Computed values

compound & space group & theory & result \\
\hline
cadmium sulfate & Cmcm, #63 & MACE-MPA-0 (machine-learned potential) & unit cell volume (24 atoms) 303.8 Å³; volume per atom 12.66 Å³ \\
AsSb$_3$Se$_4$Te$_2$ & Pm, #6 & r2SCAN+D3(BJ) & volume of the conventional unit cell 282.4 Å³; number of atoms in the cell 10 \\
rock-salt HfC & Fm-3m & PET-MAD-S 1.6 (machine-learned potential) & unit cell volume 100.0 Å³; number of atoms in the cell 8 \\
Ti6HfNb2In3 & Cmmm & HISS & unit cell volume 445.1 Å³; number of formula units Z 2 \\